Calculated properties

formula, space group, theory, remark, result
Sn3CdO4, Amm2, DFT-LDA, -, cell volume 262.2 Å³; number of formula units Z 2
LiCrBO3(OH), Cc, r2SCAN+U, -, conventional cell volume 241.0 Å³; number of atoms in the cell 32; volume per atom 7.530 Å³
SrMg2CuGa, I4mm, DFT-LDA, -, unit cell volume (10 atoms) 216.8 Å³; volume per atom 21.68 Å³
TiPbLa2O6, I4/m, GGA-PBE, -, cell volume V (Z = 2) 298.5 Å³
Ga4Co3Fe, P4/mmm, r²SCAN, doubtful, cell volume 95.85 Å³; number of atoms in the cell 8
HgMgS2, R3m, PET-OMat-S (machine-learned potential), -, "volume of the conventional unit cell (hexagonal axes, 12 atoms) 299.4 Å³"
GaPd2RhSc4, R-3m, MACE-MPA-0 (machine-learned potential), -, "unit cell volume (hexagonal axes, Z = 3) 433.6 Å³"
thenardite (sodium sulphate), Fddd, MACE-MPA-0 (machine-learned potential), -, unit cell volume (Z = 8) 745.4 Å³; volume per atom 13.31 Å³